r2SCAN+rVV10 gives a cubic VRh₃(110)/tetragonal HfSiO₄(101) stack a d_min (film–substrate) of 1.97 Å and an interface dipole barrier of 1.07 eV.